DFT results

[r2SCAN] tetragonal Sr2Rh3AuSn4 (space group P-4m2, tetragonal): DOS(E_F) (with SOC) = 0.57 per eV per atom
[r2SCAN] monoclinic Cu2As2O7 (space group C2/c, monoclinic): elastic stiffness C46 = 15.6 GPa
[r2SCAN+rVV10 shifted to the HSE06 gap] alpha-TcCl3: calculated offset of the absorption onset above the band gap = 0.02 eV, photon energy hν at the 10 per micron onset of direct absorption = 1.80 eV
[r2SCAN] Ni3Ga2Al2 (space group R-3m): formation energy per atom = -0.52 eV per atom
[HSE06] monoclinic Cs3TlBr4 (space group P2/c, monoclinic): calculated direct gap E_g^dir = 4.75 eV, calculated electronic band gap E_g with SOC included = 4.44 eV, calculated SOC-corrected minimum direct gap = 4.44 eV
[r2SCAN] monoclinic ThCN (space group C2/m, monoclinic): mean atomic volume = 17.0 Å³/atom
[r2SCAN] K2GeF6 (space group P-3m1): rms atomic displacement of potassium per Cartesian direction at 298 K = 0.137 Å, rms atomic displacement of germanium per Cartesian direction at 298 K = 0.103 Å, rms atomic displacement of fluorine per Cartesian direction at 298 K = 0.138 Å
[r2SCAN+rVV10 shifted to the HSE06 gap] monoclinic Cs3TbTm2Se6 (space group C2/m, monoclinic): refractive index n (λ → ∞) = 2.28, clamped-ion dielectric permittivity ε(∞) = 5.21, RI at 589 nm = 2.42, long-wavelength refractive-index anisotropy = 0.064, birefringence at a wavelength of 589 nm = 0.089, Abbe number V_d = 12